We ran r2SCAN on the 121Sb Mössbauer resonance in AsBi2Hf4Sb (P-3m1, No. 164) and found that its chemical isomer shift of antimony with respect to InSb is 2.07 mm/s, its electric quadrupole interaction parameter eQV_zz for antimony is -1.20 mm/s, its zz component of the Sb electric-field-gradient tensor in its principal axis system is 2.73 ×10²¹ V/m² and its electric field gradient asymmetry η at the antimony nucleus is 0.00. We ran r2SCAN + spin-orbit coupling on AsGe2Hg2P3 (C2, No. 5) (remark: The undoped crystal's own electrons and holes change the coefficient by 10 μV/K or more up to 10¹⁸ per cm³ at 300 K, up to 10¹⁹ at 600 K and up to 10¹⁹ at 900 K, and the second set's often at heavier doping and lower temperature too. Those values, of which some even have their sign reversed, hang on the gap, and on giving electrons and holes the same relaxation time. r2SCAN usually makes a gap too narrow. HSE06 gives these bands a gap of 0.49 eV) and found that its undoped electrical conductivity over relaxation time at room temperature is 0.10 ×10¹⁸ per Ω m s, its undoped electrical conductivity over relaxation time at 600 K is 0.60 ×10¹⁸ per Ω m s and its undoped electrical conductivity over relaxation time at 900 K is 1.4 ×10¹⁸ per Ω m s. We ran r2SCAN+U on Mn12O7F17 (P1) and found that its effective hole mass m_h parallel to [1−10] is 0.78 mₑ. We ran DSH on calcium at the lanthanum position (Ca_La) in LaO3Y (Imma, No. 74) (1 of 6 replaced) and found that its computed energy gap between occupied and unoccupied states is 3.066 eV, its total spin moment per cell is 1 μB and its highest spin magnetic moment among all atomic sites is 0.742 μB. We ran r2SCAN on CuIn3Na4O8 (C2/m, No. 12) and found that its electron occupation of the 2p subshell per oxygen atom is 5.0 and its band center ε_2p − E_VBM of occupied O states is -2.12 eV. We ran r2SCAN + spin-orbit coupling on NaAuS (Ccce) and found that its r2SCAN+SOC band gap is 2.46 eV. We ran r2SCAN on Ag7In2Ga2 (C2/m) and found that its Ga–Ga nearest-neighbor distance is 2.52 Å, its minimum silver–gallium bond distance d_min is 2.59 Å, its Ag–Ag nearest-neighbor distance is 2.78 Å and its minimum silver–indium bond distance d_min is 2.90 Å. When Mo substituting for Ti (8-fold site) in Ti5CuSb3 (P63/mcm) (1 in 20) is calculated with PBEsol, the D(E) averaged from about 0.4 eV below to about 0.4 eV above E_F is 0.734 states/eV per atom.